Computed values

* calcite-type AlBO3 [R-3c, rhombohedral]: an optimally tuned hybrid (PBE-based) computed optimally tuned hybrid-functional separation between the lowest direct gap and the fundamental gap 0.11 eV, tuned fraction of short-range exact exchange 35.0 %, spread of the WF selected for tuning 0.81 Å²
* ErWO4Cl [C2/m, monoclinic]: an optimally tuned hybrid (PBE-based) (remark: 4f levels left out) computed optimally tuned hybrid-functional separation between the lowest direct gap and the fundamental gap 0.40 eV, tuned fraction of short-range exact exchange 46.5 %, spread of the WF selected for tuning 1.38 Å²
* Ga4AsP3 [P-43m, cubic]: an optimally tuned hybrid (PBE-based, with a spin-orbit correction) computed optimally tuned hybrid-functional separation between the lowest direct gap and the fundamental gap 0.00 eV